## cubic Rh2CoSe4 (space group No. 227), double counting: following, kelvin: 600
PBEsol+DMFT at 600 K, paramagnetic results
Eg (DMFT, paramagnetic): 0.5 eV
largest long-lived local moment of the paramagnet along a single axis from dynamical mean-field theory: 2.7 Bohr magnetons
largest instantaneous local magnetic moment along one axis from DMFT: 2.82 Bohr magnetons

## monoclinic NbMnBr6 (space group No. 5), double counting: following, kelvin: 600
PBEsol+DMFT at 600 K, paramagnetic results
Eg (DMFT, paramagnetic): 0.0 eV
largest long-lived local moment of the paramagnet along a single axis from dynamical mean-field theory: 4.8 Bohr magnetons
largest instantaneous local magnetic moment along one axis from DMFT: 4.84 Bohr magnetons